Calculated properties

r2SCAN with spin–orbit coupling run on TiFe₄Si₂ (P4₂/mnm, no. 136) finished: magneto-crystalline anisotropy energy density K_MCA = -1.53 MJ/m³, E_MCA = -0.21 meV per magnetic atom, total spin magnetisation (μ₀M_spin) = 1.15 T
r2SCAN with spin–orbit coupling run on CrTiN (P4/nmm) finished: magneto-crystalline anisotropy energy density K_MCA = -0.16 MJ/m³, E_MCA = -0.032 meV per magnetic atom
r2SCAN with spin–orbit coupling run on Mn₂Pd₉Sb (P4/mmm, no. 123) finished: magneto-crystalline anisotropy energy density K_MCA = -0.16 MJ/m³, E_MCA = -0.092 meV per magnetic atom, total spin magnetisation (μ₀M_spin) = 0.62 T
r2SCAN with spin–orbit coupling run on MnPdPtZn (I-4m2) finished: magneto-crystalline anisotropy energy density K_MCA = 2.47 MJ/m³, E_MCA = 0.89 meV per magnetic atom